DFT results

In the lab, GeP2Zn (I-42d) shows a linear thermal expansion coefficient of 7.8 10⁻⁶/K (tetragonal, single crystal, along a). With r2SCAN meta-GGA, we obtain for chalcopyrite GeP₂Zn (I4̄2d) an average linear thermal expansion coefficient at 300 K of 6.4 ppm/°C, a mean αL (300–1000 K) of 7.3 ppm/°C, a direction-averaged linear thermal expansivity at 300 K from a full quasi-harmonic calculation of 6.5 ppm/°C, an average Gruneisen parameter at 300 K of 0.87, an isochoric temperature derivative of pressure at 300 K of 1.6 MPa/K and a ΔVZP/V_static of 0.50 % of volume.
Calculations on GeSi₃Ti₄ (P2₁/m) with r2SCAN meta-GGA yield an average linear thermal expansion coefficient at 300 K of 8.6 ppm/°C, a mean αL (300–1000 K) of 9.6 ppm/°C, a direction-averaged linear thermal expansivity at 300 K from a full quasi-harmonic calculation of 8.9 ppm/°C, an electronic part of the thermal expansion of 0.1 ppm/°C, an average Gruneisen parameter at 300 K of 1.57 and an isochoric temperature derivative of pressure at 300 K of 3.7 MPa/K.